Computed values

| Formula | Symmetry | Case | Theory | Result |
|---|---|---|---|---|
| Ti2CaO5 | #55 | - | DFT (r2SCAN) | inverse volume compressibility 137 GPa |
| FeMnBi2O6 | #1 | - | hybrid DFT (HSE06) | calculated Eg (direct) 2.86 eV; calculated Eg (with SOC) 2.70 eV |
| 3R-niobium(IV) sulfide | - | -1% (0001) biaxial strain | r2SCAN+D3(BJ) | V/N 19.1 Å³ per atom |
| HoAuIn | P-62m | - | DFT (r2SCAN) | imaginary part of the interband dielectric function at 0.5 eV 11; imaginary part of the interband dielectric function at 0.75 eV 9.1; imaginary part of the interband dielectric function at 1 eV 30; imaginary part of the interband dielectric function at 1.25 eV 44; imaginary part of the interband dielectric function at 1.5 eV 38; imaginary part of the interband dielectric function at 2 eV 20 |
| Mn8B3C | #89 | - | DFT (PBEsol) | V/N 8.4 Å³ per atom |
| BeAs2O6 | #5 | - | r2SCAN+rVV10 | ρ_calc 3.99 g/cm^3; ΔE vs. competing phases 1 meV per atom; atomization energy per atom 4.69 eV per atom |
| Cr5ZnS8 | #119 | - | hybrid DFT (HSE06) | calculated Eg (direct) 1.66 eV |
| ZnCo3Fe2 | #65 | - | DFT (r2SCAN) | imaginary part of the interband dielectric function at 3 eV 18; imaginary part of the interband dielectric function at 5 eV 4.8 |
| Sr2Fe2OSe2F2 | I4/mmm | at 300 K | DFT (r2SCAN) | frequency at 50% cumulative lattice thermal conductivity 72 1/cm; frequency at 90% cumulative lattice thermal conductivity 211 1/cm |
| natrite (disodium carbonate) | - | n-type carriers | r2SCAN + spin-orbit coupling | thermopower S with 1e+18 carriers/cm³ at 900 K -574 μV K⁻¹; thermopower S with 1e+19 carriers/cm³ at 900 K -377 μV K⁻¹; thermopower S with 1e+20 carriers/cm³ at 900 K -189 μV K⁻¹ |
| wurtzite GaN | P63mc | N vacancy | DFT (r2SCAN) | metastable triple donor level (3+/2+) above Ev -0.13 eV; metastable double donor level (2+/1+) above Ev -0.15 eV |
| C15 Fe2Pr | #227 | - | DFT (r2SCAN) | N(EF) 0.89 per eV per atom |